Computed values

tetragonal Sc3OsRuAu in I4/mmm, no. 139
functional: PET-OMAD-S (machine-learned potential)
cell volume (24 atoms): 403.6 Å³

hexagonal SnWSe5 in P63mc, no. 186
functional: r²SCAN+rVV10
volume of the unit cell (Z = 2): 356.2 Å³

triclinic C18H10Cl2O2S2 in P-1, no. 2
functional: HSE06+D3
cell volume V (34 atoms): 391.4 Å³
volume per atom: 11.51 Å³

monoclinic SbP2 in C2/m, no. 12
functional: r²SCAN+rVV10
cell volume (Z = 4): 283.3 Å³

brunogeierite (Fe2GeO4)
functional: MS2
unit-cell volume (Z = 8): 530.3 Å³

tetragonal VW2Co in P4/mmm, no. 123
functional: DFT-PBEsol
unit cell volume (Z = 1): 54.44 Å³
volume per atom: 13.61 Å³

GeTiO3 in R-3
functional: vdW-DF-cx
volume of the unit cell (hexagonal axes): 415.8 Å³
number of atoms in the cell: 30
volume per atom: 13.86 Å³

TiSiC2 in P3m1
functional: DFT-PBEsol
volume of the conventional unit cell (4 atoms): 46.00 Å³